Within DFT (r2SCAN), orthorhombic Cr2PdAu8 (Immm) is found to have a magnetic moment of 0.00 μB/formula unit. Th2S3-type Ti2O3 (Pnma) was studied in DFT (r2SCAN), where its magnetic moment equals 0.00 μB/formula unit. Within DFT (r2SCAN), tetragonal CrSn3 (I4/mmm) (remark: another spin order may be lower) is found to have a magnetic moment of 4.21 μB/formula unit. tetragonal La3MoAs5 (P4bm) was studied in r2SCAN+rVV10, where its magnetic moment equals 0.00 μB/formula unit. Within vdW-DF-cx, BaTi3O6 (P4/mmm) (remark: another spin order may be lower) is found to have a magnetic moment of 1.71 μB/formula unit. Within r2SCAN+U+rVV10, orthorhombic Sn3VO5 (Pmmn) (remark: the magnetic order is undecided) is found to have a magnetic moment of 0.00 μB/formula unit. trigonal Bi2Te (P-3m1) was studied in DFT (PBEsol), where its magnetic moment equals 0.00 μB/formula unit. tetragonal TiMnAu6 (P4/mmm) was studied in DFT (r2SCAN) (remark: another spin order may be lower), where its magnetic moment equals 6.34 μB/formula unit.